DFT results

CsCl-type LiAg (space group Pm-3m) by DFT-r2SCAN => Eliashberg coupling constant λ 0.41, proportion of the total e-ph coupling strength λ carried by the three lowest-lying branches 79 %, superconducting transition temperature 0.15 K, anisotropic T_c 0.18 K, T_c^McMillan 0.20 K, superconducting transition temperature from the Allen–Dynes formula 0.21 K
Ti4NiZn (space group P4/mmm) by DFT-r2SCAN => Eliashberg coupling constant λ 0.44, proportion of the total e-ph coupling strength λ carried by the three lowest-lying branches 40 %, superconducting transition temperature 0.58 K, anisotropic T_c 0.66 K, T_c^McMillan 0.68 K, superconducting transition temperature from the Allen–Dynes formula 0.69 K
Rh1 Si3 Y2 (space group P6_3/mmc, #194) by DFT-r2SCAN => Eliashberg coupling constant λ 0.26, proportion of the total e-ph coupling strength λ carried by the three lowest-lying branches 7 %, superconducting transition temperature 0.00 K, anisotropic T_c 0.00 K, electronic heat capacity coefficient renormalised by electron-phonon coupling 4.6 mJ/(K² mol of formula units), N_↑(E_F) + N_↓(E_F) 0.26 per eV per atom
Mn2Fe3Ga3 (space group Pmmm) by DFT-PBEsol => EPC constant λ for minority-spin electrons 0.69, transport EPC parameter in the minority spin channel 0.65
Ag1 Ba1 (space group Pnma, #62) by DFT-r2SCAN => Eliashberg coupling constant λ 0.30, proportion of the total e-ph coupling strength λ carried by the three lowest-lying branches 23 %, superconducting transition temperature 0.00 K, anisotropic T_c 0.00 K, electronic heat capacity coefficient renormalised by electron-phonon coupling 4.1 mJ/(K² mol of formula units), N_↑(E_F) + N_↓(E_F) 0.67 per eV per atom
Sb1 Sc4 Te3 (space group I4/mmm, #139) by PBEsol+SOC => Eliashberg coupling constant λ 0.50, proportion of the total e-ph coupling strength λ carried by the three lowest-lying branches 21 %, superconducting transition temperature 0.88 K, anisotropic T_c 1.1 K, T_c^McMillan 1.1 K, superconducting transition temperature from the Allen–Dynes formula 1.1 K